Calculations on O3-NaCoO2 [R-3m] (+0.5% (0001) biaxial strain) with DFT (LDA) yield a calculated band gap of 0.81 eV.
With MACE-MPA-0+D3(BJ) (machine-learned potential), we obtain for a sheet of tetradymite-type Sb2SeTe2 [R-3m] (2-layer slab) a cleavage energy of 0.44 J/m2.
With DFT (r2SCAN), we obtain for beta″-MgAl3 a net magnetic moment of 0.00 μB/atom.
Calculations on TaAs [P-6m2] with DFT (PBEsol) yield a density of 12.49 g/cm³, a mean distance to the nearest neighbour of 2.603 Å, a lattice constant a of 3.371 Å, a lattice constant c of 3.456 Å and a mean distance from the As site to its 6 nearest neighbours of 2.603 Å.